Within dielectric-dependent PBE0, amorphous Y0.5Zr0.5O1.27N0.32 on 4H-SiC (remark: a learned potential made the glass) is found to have a calculated gate dielectric bandgap of 4.50 eV. Within dielectric-dependent PBE0, a-B0.9Ti0.1O1.55 in contact with GaN (remark: a learned potential made the glass) is found to have a calculated gate dielectric bandgap of 8.67 eV. a-B0.8Ba0.2O1.02N0.25 in contact with 4H-SiC was studied in dielectric-dependent PBE0 (remark: a learned potential made the glass), where its calculated gate dielectric bandgap equals 7.32 eV. amorphous Hf0.7Be0.3O1.7 on 4H-SiC was studied in dielectric-dependent PBE0 (remark: a learned potential made the glass), where its calculated gate dielectric bandgap equals 6.440 eV.